C15H10Cl2O [P-1, triclinic], Vac(H), Wyckoff position 2i (0.39, 0.85, 0.26), chemical potentials set by the decomposition products | r²SCAN+rVV10 with HSE06 band edges (remark: further charges may be stable) | formation energy at the VBM for charge state +1 1.58 eV | formation energy at the VBM for charge state 0 2.37 eV | formation energy at the VBM for charge state -1 5.67 eV
LaPd4Se2 [P4_2/mnm, tetragonal] | DFT (r2SCAN) | unscreened Drude plasma energy 2.68 eV | smallest principal Drude plasma energy ħω_p 1.85 eV | energy of the lowest plasmon mode 12.67 eV | solar-weighted absorptance of an optically thick sample 50 % | visible transmittance T_vis at a film thickness of 10 nm 28 % | spectral width of the hyperbolic regime 0.00 eV
BaYAgTe3 [Cmcm, orthorhombic], Zr(Y) | r²SCAN+rVV10 with HSE06 band edges (remark: further charges may be stable) | emission FWHM at 300 K for hole capture in charge state 0 0.25 eV
ordered BaIrGe0.5Si0.5 [P4mm, tetragonal] | r²SCAN+rVV10 | stiffness coefficient c11 131 GPa | stiffness coefficient c12 36.0 GPa | stiffness coefficient c13 14.6 GPa | stiffness coefficient c33 27.5 GPa | stiffness coefficient c44 9.3 GPa | stiffness coefficient c66 67.7 GPa
RbNbWO6 [Imma, orthorhombic] | DFT (r2SCAN) | distance between the nearest tungsten and oxygen atoms 1.90 Å | distance between the nearest niobium and oxygen atoms 1.96 Å | distance between the nearest rubidium and oxygen atoms 3.14 Å
RhSnS [P2_1/c, monoclinic] | DFT-PBEsol (remark: doubtful: the gap is so narrow that the bands may be inverted) | hole conductivity effective mass (directional harmonic mean) 0.324 m_e
VSi2O6 [C2/c, monoclinic] | r²SCAN+U shifted to the HSE06 gap | n_∞ 1.86 | electronic contribution to the dielectric constant 3.46 | n(589 nm) 1.93 | double refraction at long wavelengths 0.087 | 589 nm birefringence 0.103 | photon energy hν at the 1 per micron onset of direct absorption 2.65 eV
Sc2FeS4 [I4_1/amd, tetragonal], Li(i)^{×}, simulation box of 28 atoms | optB88-vdW | density of states within about 0.4 eV of the Fermi energy 0.350 states/eV per atom | degree of spin polarisation around E_F -92.97 % | total spin moment per cell 15 μ_B | largest local magnetic moment (spin contribution) 3.149 μ_B